Computed values

[SevenNet-l3i5 (machine-learned potential)] W3Nb (Ama2): conventional cell volume (Z = 4) = 268.4 Å³, volume per atom = 16.78 Å³
[r2SCAN] orthorhombic BaAgGe3 (Fmm2, no. 42): unit cell volume = 460.8 Å³, number of formula units Z = 4, volume per atom = 23.04 Å³
[r2SCAN] ScTaRu2 (Fm-3m): cell volume V (Z = 4) = 253.4 Å³, volume per atom = 15.84 Å³
[r2SCAN] rhombohedral Ti(SO3)(SO4) (R3, no. 146): volume of the unit cell (hexagonal axes) = 427.5 Å³, number of atoms in the cell = 30, volume per atom = 14.25 Å³
[PBEsol] trigonal LaInSiGe (P3m1, no. 156): volume of the conventional unit cell (8 atoms) = 188.7 Å³, volume per atom = 23.59 Å³
[PET-OMat-S (machine-learned potential)] rhombohedral Zr3N2 (R-3m, no. 166): unit-cell volume (hexagonal axes) = 219.3 Å³, number of formula units Z = 3, volume per atom = 14.62 Å³
[SevenNet-l3i5 (machine-learned potential)] NiAgSn8 (C222): unit cell volume (Z = 2) = 502.5 Å³
[MACE-MPA-0 (machine-learned potential)] monoclinic MgCd2Zn3O6 (Pm, no. 6): cell volume (Z = 1) = 139.3 Å³
[r2SCAN] CrNi5Rh2 (I4/mmm): unit-cell volume (Z = 2) = 187.8 Å³
[r2SCAN] rhombohedral Lu2Se3 (R-3c, no. 167): unit cell volume (hexagonal axes, 30 atoms) = 810.9 Å³, volume per atom = 27.03 Å³
[HSE06] orthorhombic Ga2Al3As4Sb (Imm2, no. 44): unit cell volume = 482.2 Å³, number of formula units Z = 2
[PBE] rhombohedral NaAu4Hg2 (R-3m, no. 166): unit cell volume (hexagonal axes, 21 atoms) = 467.2 Å³
[PBEsol] hexagonal PtPd5 (P-6m2, no. 187): cell volume = 88.14 Å³, number of atoms in the cell = 6, volume per atom = 14.69 Å³
[SevenNet-0 (machine-learned potential)] monoclinic Li4Ge2S5O (Cm, no. 8): unit cell volume = 449.2 Å³, number of formula units Z = 2
[r2SCAN] rhombohedral Ni7Zn6Ge2 (R-3m, no. 166): unit-cell volume (hexagonal axes) = 552.1 Å³, number of formula units Z = 3
[PBEsol] BaCu2TiS4 (I222): unit cell volume = 348.0 Å³, number of formula units Z = 2